{"compound": "VAt3", "space_group": "P63/mcm", "method": "HSE06", "theoretical electronic band gap [eV]": 0.0}
{"compound": "Mg12In3Bi", "space_group": "P4/mmm", "method": "r2SCAN", "elastic shear modulus [GPa]": 21.4, "Young modulus [GPa]": 55.2, "Poisson's ratio σ": 0.29, "volumetric mass density [g cm⁻³]": 3.88, "bulk modulus (K) [GPa]": 44.4, "Ranganathan–Ostoja-Starzewski anisotropy index": 0.04}